Simulation summary

G0W0 with the Bethe-Salpeter equation (from r2SCAN) predicts that Sn2ClF3 (space group P213) has an energy of the lowest direct exciton by G0W0 and the Bethe-Salpeter equation of 5.20 eV.